Compound	Symmetry	Method	Result
barium sulfide (Ba2S3)	Cmc2_1, #36	SevenNet-l3i5 (machine-learned potential)	unit cell volume 616.0 Å³; number of atoms in the cell 20
Sr2YN2Cl	R-3m, #166	DFT (r2SCAN)	unit cell volume (hexagonal axes, 18 atoms) 350.3 Å³